Task: estimate the r²SCAN+U result for Y2CoGeO6 in P21/c.
Answer: 11 component of the elastic stiffness tensor in Voigt notation 297 GPa, 12 component of the elastic stiffness tensor in Voigt notation 140 GPa, 13 component of the elastic stiffness tensor in Voigt notation 128 GPa, 22 component of the elastic stiffness tensor in Voigt notation 304 GPa, 23 component of the elastic stiffness tensor in Voigt notation 150 GPa and 33 component of the elastic stiffness tensor in Voigt notation 273 GPa

Q: What does r²SCAN+U give for orthorhombic LiMnF4·H2O in Pnma?
A: The u_rms(O) along a at 298 K is 0.139 Å, the rms displacement of O along the b axis at 298 K is 0.123 Å, the root-mean-square displacement of oxygen along the c axis at 298 K is 0.122 Å, the u_rms(H) along a at 298 K is 0.211 Å, the rms displacement of H along the b axis at 298 K is 0.197 Å and the root-mean-square displacement of hydrogen along the c axis at 298 K is 0.204 Å.

Task: estimate the r²SCAN result for monoclinic Cd2CsPb2Rb3 in Pm.
Answer: ⟨q_Bader⟩(Cs) 0.64 e, ⟨q_Bader⟩(Rb) 0.70 e, ⟨q_Bader⟩(Cd) -0.27 e and ⟨q_Bader⟩(Pb) -1.10 e

Task: estimate the r²SCAN result for rhombohedral CuGa4Ir2Sr in R-3m.
Answer: resistivity–mean free path product along the worst axis 41.9 ×10⁻¹⁶ Ω m²